monoclinic C3H9ClSi (space group P21/m, #11), biaxial ε_∥ = +3%, (100) plane / HSE06+D3 / maximum first-shell Cl–neighbour separation r_max: 2.099 Å / out-of-plane strain normal to (100): -1.292 %